DFT results

formula  symmetry  theory  remark  result
Ti2SSe2Te  P3m1  DFT (LDA)  -  volume of the conventional unit cell 123.6 Å³; number of atoms in the cell 6
Co5Ni3Ge4  Pmm2  SevenNet-l3i5 (machine-learned potential)  doubtful: it relaxed to a cell whose proportions differ from the given one's by over 8%  cell volume 141.2 Å³; number of formula units Z 1
CuIrO2  Cm  DFT (r2SCAN)  -  conventional cell volume 1667 Å³; number of atoms in the cell 152
smithsonite (ZnCO3)  R-3c  hybrid DFT (HSE06)  -  conventional cell volume (hexagonal axes, Z = 6) 283.8 Å³
VCu2Zn  P4/mmm  DFT (r2SCAN)  -  volume of the conventional unit cell 50.52 Å³; number of formula units Z 1
beta-lithium aluminide  -  DFT (r2SCAN)  -  volume of the conventional unit cell 255.2 Å³; number of formula units Z 8
ScPdSn  Pnma  DFT (r2SCAN)  -  unit-cell volume (Z = 4) 238.2 Å³
BaMg2Si2O7  Cmcm  r2SCAN+rVV10  -  volume of the unit cell (Z = 4) 665.8 Å³
K2ZnSnSe4  P4/nbm  DFT (r2SCAN)  -  unit cell volume 440.2 Å³; number of atoms in the cell 16; volume per atom 27.51 Å³
BaPd3Au2  P6/mmm  DFT (r2SCAN)  -  volume of the unit cell 123.1 Å³; number of formula units Z 1
LaZn4Pd  F-43m  PET-MAD-S 1.6 (machine-learned potential)  -  cell volume V 417.4 Å³; number of atoms in the cell 24; volume per atom 17.39 Å³
NaCaSbO4  P2/m  DFT (r2SCAN)  -  cell volume (14 atoms) 177.8 Å³; volume per atom 12.70 Å³
YCo2P2  P4/nmm  DFT (PBEsol)  -  unit cell volume 133.9 Å³; number of atoms in the cell 10
LaAuO2  P63/mmc  OFR2  -  unit-cell volume (Z = 2) 151.7 Å³
TlGaO2  Ima2  r2SCANh  -  unit cell volume (Z = 4) 249.9 Å³
Pb3GeSn2  Imm2  DFT (r2SCAN)  -  unit cell volume (12 atoms) 435.8 Å³